DFT results

| compound | method | remark | result | observed |
|---|---|---|---|---|
| Mg(0001)/CdTe(110) | r2SCAN+rVV10 with HSE06 band edges | this method failed a lab check: a barrier's change between two metals on one substrate | φ_Bn 0.115 eV; φ_Bp 1.18 eV | Mg on CdTe: Schottky barrier for electrons = 0.4 eV (low-resistivity n-type) |
| HfB2 on AlGaAs2(110) | r2SCAN with HSE06 band edges | this method failed a lab check: a barrier's change between two contacts on one III–V crystal; this method failed a lab check: a barrier's change between two nitrides or other such compounds on Si or Ge | φ_Bn 0.623 eV; φ_Bp 1.12 eV | - |
| NbP(001)/AlGa₃N₄(010) [wurtzite (11-20)] | r2SCAN+rVV10 with HSE06 band edges | this method failed a lab check: a barrier's change between two metals on one substrate | φ_Bn 1.41 eV; φ_Bp 2.33 eV | - |
| a-La₀.₉Ti₀.₁O₁.₅₅/GaN gate stack | r2SCAN with hybrid band edges | a learned potential made the glass; this method failed a lab check: barrier for electrons | conduction band offset (La₀.₉Ti₀.₁O₁.₅₅ relative to GaN) 1.85 eV | - |
| Zr₂InN(0001)/CaTe(100) | r2SCAN+rVV10 with HSE06 band edges | this method failed a lab check: a barrier's change between two metals on one substrate | φ_Bn 0.12 eV; φ_Bp 1.90 eV | - |
| Al(110)/Ag₂BaGeS₄(100) | r2SCAN+rVV10 with HSE06 band edges | this method failed a lab check: a barrier's change between two metals on one substrate | φ_Bn 0.911 eV; φ_Bp 0.715 eV | - |
| a-ZrO₂/Si gate stack | r2SCAN with hybrid band edges, after melting in r2SCAN | this method failed its lab check | conduction band offset (ZrO₂ relative to Si) 1.119 eV; valence band offset (Si relative to ZrO₂) 3.212 eV | the interface of Si with ZrO2: conduction band offset = 1.7 eV (ZrO2's edge is the higher, ultrathin film on Si, X-ray photoemission), valence band offset = 3.15 eV (Si's edge is the higher, film, XPS) |
| a-Ti₀.₆Zr₀.₄O₂/4H-SiC gate stack | r2SCAN with hybrid band edges | a learned potential made the glass; this method failed a lab check: barrier for electrons | conduction band offset (Ti₀.₆Zr₀.₄O₂ relative to 4H-SiC) -0.311 eV | - |
| TiNi on diamond(111) | r2SCAN with HSE06 band edges | this method failed its lab check | φ_Bn 3.91 eV; φ_Bp 1.39 eV | - |
| Hf₂Ni contact on InGaP₂(001) | r2SCAN with HSE06 band edges | this method failed its lab check | φ_Bn 0.59 eV; φ_Bp 1.15 eV | - |
| Hf₃Te₂(001)/LaOBr(001) | r2SCAN+rVV10 with HSE06 band edges | this method failed a lab check: a barrier's change between two metals on one substrate | φ_Bn 1.39 eV; φ_Bp 3.63 eV | - |
| NbC(100)/monolayer SnSe | r2SCAN+rVV10 with HSE06 band edges | the sheet didn't stay whole; this method failed a lab check: a barrier's change between two contacts, against spectra | φ_Bn 0.407 eV; φ_Bp 1.14 eV | - |
| HoTl(110)/SnO₂(100) | r2SCAN+rVV10 with HSE06 band edges | this method failed a lab check: a barrier's change between two metals on one substrate; 4f levels left out | φ_Bn -0.66 eV; φ_Bp 3.51 eV | - |
| ZrSi₂(010)/BaHI(001) | r2SCAN+rVV10 with HSE06 band edges | this method failed a lab check: a barrier's change between two metals on one substrate | φ_Bn 0.752 eV; φ_Bp 2.74 eV | - |
| CuAl2 on AlAs(110) | r2SCAN with HSE06 band edges | this method failed its lab check | φ_Bn 0.84 eV; φ_Bp 1.15 eV | - |
| Zr2Ni on BAs(001) | r2SCAN with HSE06 band edges | this method failed its lab check | φ_Bn 1.00 eV; φ_Bp 0.76 eV | - |